Simulation summary

compound, space group, case, theory, remark, surface formation energy [J m⁻²]
Na₂Mn₂GeO₅(100) surface, Pnma, -, r2SCAN, -, 0.24
TmCd3, Cmcm, "(010) surface, ending in Cd over Tm", r2SCAN, -, 0.94
PbSnGe₂Te₄(201) surface, Cm, -, r2SCAN+rVV10, -, 0.39
IrAsSe(001) surface, Pca2₁, -, r2SCAN+rVV10, may be polar, 1.65
Cs2GeCl5Br, I4mm, "(100) surface, 14.7 Å film", PBEsol, -, 0.11
BeAl2C2, I-42d, (112) surface, PBEsol, may be polar, 2.30
BeZnTe2, Cm, "(010) surface, 10.3 Å film", r2SCAN+SOC, doubtful: it includes the strain energy of another functional's geometry, 0.35
Ba₄Sr₃Ca₂(110) surface, C2/m, 12.5 Å slab, vdW-DF3-opt2, doubtful: it includes the strain energy of another functional's geometry, 0.44
Ge₂C(110) surface, I4₁/amd, 14.7 Å slab, HSE06, doubtful: it includes the strain energy of another functional's geometry, 1.34
TaIr₂AlSb₂(112) surface, I4̄2d, -, r2SCAN+rVV10, -, 1.76
FeNiBe2, P4/mmm, (001) surface, r2SCAN, -, 2.37
Fe₄Ir(231) surface, I4/m, -, r2SCAN, -, 2.69
BaCu₂Si(101̄0) surface, P6₃/mmc, 10.7 Å slab, HSE06, doubtful: it includes the strain energy of another functional's geometry, 0.94
CaGeN(210) surface, P4/nmm, -, r2SCAN, -, 0.72
GdAu2Si2, I4/mmm, "(103) surface, ending in Au over Si", r2SCAN, -, 0.90
CaPb(110) surface, P4/mmm, 15.1 Å slab, r2SCAN, -, 0.52